Simulation summary

Nb5W2 [R-3m] was studied in DFT (PBEsol), where its conventional cell volume (hexagonal axes, 21 atoms) equals 354.6 Å³.